1. Hf3CuSi3 [C2/m]: RPBE (remark: +0.92 eV on another face) ΔE(*H) − ΔE(*CO) (GGA-RPBE) 0.65 eV